First-principles data

TlPbVCl$_{6}$ in P312 by HSE06 hybrid DFT → theoretical E$_{gap}$ 2.44 eV
Zn$_{5}$Si in P$\bar{6}$2m, on the lattice of Cu5Si by DFT-LDA → theoretical E$_{gap}$ 0.00 eV